First-principles data

DFT-r2SCAN run on Na2UTeO7 (Ama2), temp. 300 K finished: median mean free path of heat-carrying phonons = 13 nm, median heat-carrier speed = 2.5 km s⁻¹, thermal-conductivity-weighted median phonon lifetime = 4.7 ps
DFT-r2SCAN run on Cu3Sb (P6_3/mmc) finished: E_form = 0.09 eV/atom [measured: Cu3Sb (phase not stated): formation enthalpy -2.5 kcal/mol, or -0.0271 eV/atom (298 K)]
DFT-PBEsol run on SrPb5S6 (C2/m) finished: lowest zone-centre optic mode frequency (negative when imaginary) = 49.78 cm-1
DFT-r2SCAN run on LaIr4Zn (P-6m2) finished: product of resistivity and electron mean free path along the least favourable axis = 22.1 ×10⁻¹⁶ Ω m²